Q: What does r²SCAN with HSE06 band edges give for P on As's site in Al2AsP (P-4m2) (in the growth that favours it most)?
A: The ΔEf(q = 0) with the Fermi energy at the VBM is -0.03 eV.

Task: estimate the r²SCAN with HSE06 band edges result for Al on Te's site in alpha-TeO2 (P41212) (in the growth that favours it most) (remark: further charges may be stable).
Answer: ΔEf(q = -1) with the Fermi energy at the VBM 3.60 eV

Task: estimate the r²SCAN with HSE06 band edges result for an aluminum atom occupying a tin lattice site (AlSn) in O20Sn9Ti (C2/m) (growth environment most conducive to this defect, lattice site 2c (0, 0, 0.5)) (remark: further charges may be stable).
Answer: ΔEf(q = 0) with the Fermi energy at the VBM 1.95 eV and ΔEf(q = -1) with the Fermi energy at the VBM 2.85 eV

Q: What does r²SCAN+rVV10 with HSE06 band edges give for antisite copper on the zinc sublattice (CuZn) in stannite Cu2SiTe4Zn (at the allowed chemical potentials that minimize its formation energy)?
A: The ΔEf(q = 0) with the Fermi energy at the VBM is 0.29 eV and the ΔEf(q = -1) with the Fermi energy at the VBM is 0.33 eV.